| Formula | Symmetry | Theory | Result |
|---|---|---|---|
| D03 TaW₃ | - | DFT-r2SCAN | average Bader charge of Ta 0.77 e; average Bader charge of W -0.26 e |
| YScC | C2/m | r²SCAN+rVV10 | average Bader charge of Y 1.42 e; average Bader charge of Sc 1.21 e; average Bader charge of C -2.39 e |
| FrGdCdSe₃ | Cmcm | r²SCAN+rVV10 | average Bader charge of Fr 0.82 e; average Bader charge of Gd 1.87 e; average Bader charge of Cd 0.66 e; average Bader charge of Se -1.11 e |
| BaSrNiCu | R3m | r²SCAN+rVV10 | average Bader charge of Ba 0.85 e; average Bader charge of Sr 0.82 e; average Bader charge of Ni -0.90 e; average Bader charge of Cu -0.77 e |
| RbNiPS₄ | I4/mcm | r²SCAN+rVV10 | average Bader charge of Rb 0.84 e; average Bader charge of Ni 0.59 e; average Bader charge of P 1.54 e; average Bader charge of S -0.74 e |
| Sr₂Ag₄In₃Al | P4̄m2 | DFT-r2SCAN | average Bader charge of Sr 1.40 e; average Bader charge of Ag -0.81 e; average Bader charge of In -0.06 e; average Bader charge of Al 0.61 e |
| BaCaSnCl₆ | P3̄1c | r²SCAN+rVV10 | average Bader charge of Ba 1.65 e; average Bader charge of Ca 1.60 e; average Bader charge of Sn 1.36 e; average Bader charge of Cl -0.77 e |
| BaNiZn3 | Cmcm | DFT-r2SCAN | average Bader charge of Ba 1.08 e; average Bader charge of Ni -0.43 e; average Bader charge of Zn -0.22 e |